Simulation summary

Crystal & Symmetry & System & Functional & Result \\
\hline
CuMnS4 & P21/c & double counting: following, bands: r2scan, kelvin: 600 & r²SCAN+DMFT at 600 K & relative DMFT spectral weight of the magnetic ions at the poorer gap edge (taken as 0 for no gap or a gap set by a wide band) 0.00 % \\
V$_{2}$Fe & I4/mmm, tetragonal & - & r²SCAN with spin–orbit coupling & m$_{L}$(V) with spins along the c direction -0.017 μ_B; vanadium orbital moment m$_{orb}$ for S ∥ a -0.018 μ_B \\